Calculated properties

Within r²SCAN+U, Bi3Cr2FeO12 [C2/c, monoclinic] is found to have a calculated band gap of 2.01 eV. Ca2Cl3O2 [C2/m, monoclinic] (-3% axial strain along [100] at fixed cross-section) was studied in hybrid DFT (HSE06), where its lowest optical phonon at the zone centre (negative if imaginary) equals 86.31 cm⁻¹. N-type carriers in Au2F6Pt [P21/c, monoclinic] was studied in HSE06 + SOC, where its Seebeck coefficient at 300 K (doping 1e+18 per cm³) equals -650 μV/K, its Seebeck coefficient at 300 K (doping 1e+19 per cm³) equals -452 μV/K, its Seebeck coefficient at 300 K (doping 1e+20 per cm³) equals -258 μV/K and its Seebeck coefficient at 300 K (doping 1e+21 per cm³) equals -88 μV/K. Within r²SCAN with hybrid band edges, the gallium nitride–amorphous Ti0.6Ge0.4O2 interface (remark: a learned potential made the glass; this method failed a lab check: barrier for electrons) is found to have an electron barrier of 1.149 eV.